First-principles data

crystal & symmetry & system & method & result \\
\hline
PbTi$_{3}$O$_{7}$ & P2$_{1}$/m & Tl substituting for Pb ($\mathrm{Tl_{Pb}}$) & HSE06 hybrid DFT & (1+/1-) CTL above the VBM 1.37 eV; (1+/1-) CTL below the CBM 1.94 eV \\
SrGa12O19 & P63/mmc & - & r2SCAN meta-GGA & average electronic dielectric constant 3.88 \\